tetragonal GaRh2Fe4Si (space group #115)
functional: r²SCAN
density: 8.84 g/cm³